melilite-type Sr<sub>2</sub>ZnSi<sub>2</sub>O<sub>7</sub>
functional: r²SCAN
remark: signs depend on the cell's orientation
ionic Pockels tensor component r<sub>41</sub>^ion: 0.48 pm/V
ionic Pockels tensor component r<sub>63</sub>^ion: 0.16 pm/V

C2H6N4O4PRb (Fdd2)
functional: r2SCAN and r2SCAN+rVV10
remark: signs depend on the cell's orientation
ionic Pockels tensor component r<sub>42</sub>^ion: 0.85 pm/V
ionic Pockels tensor component r<sub>51</sub>^ion: -0.75 pm/V
ionic Pockels tensor component r<sub>13</sub>^ion: -0.78 pm/V
ionic Pockels tensor component r<sub>23</sub>^ion: 0.14 pm/V
ionic Pockels tensor component r<sub>33</sub>^ion: -0.05 pm/V

hexagonal Ba1 O1 Te1 Zn1 (P6<sub>3</sub>mc)
functional: r2SCAN and r2SCAN+rVV10
remark: signs depend on the cell's orientation
ionic Pockels tensor component r<sub>33</sub>^ion: 1.64 pm/V
ionic Pockels tensor component r<sub>51</sub>^ion: 0.49 pm/V
ionic Pockels tensor component r<sub>13</sub>^ion: 0.25 pm/V

hexagonal Ba4 Cl6 O1 (P6<sub>3</sub>mc)
functional: r2SCAN and r2SCAN+rVV10
remark: signs depend on the cell's orientation
ionic Pockels tensor component r<sub>13</sub>^ion: -0.55 pm/V
ionic Pockels tensor component r<sub>33</sub>^ion: -0.14 pm/V
ionic Pockels tensor component r<sub>51</sub>^ion: -0.29 pm/V

Zr3O3N2 (Cm)
functional: r²SCAN
remark: signs depend on the cell's orientation
ionic Pockels tensor component r<sub>23</sub>^ion: -1.87 pm/V
ionic Pockels tensor component r<sub>53</sub>^ion: 1.29 pm/V
ionic Pockels tensor component r<sub>31</sub>^ion: 0.68 pm/V
ionic Pockels tensor component r<sub>62</sub>^ion: -0.90 pm/V
ionic Pockels tensor component r<sub>11</sub>^ion: -0.90 pm/V
ionic Pockels tensor component r<sub>42</sub>^ion: -0.88 pm/V

orthorhombic BaGaF<sub>5</sub> (barium gallium fluoride) (P2<sub>1</sub>2<sub>1</sub>2<sub>1</sub>)
functional: r²SCAN
remark: signs depend on the cell's orientation
ionic Pockels tensor component r<sub>52</sub>^ion: -0.57 pm/V
ionic Pockels tensor component r<sub>41</sub>^ion: -0.32 pm/V
ionic Pockels tensor component r<sub>63</sub>^ion: -0.11 pm/V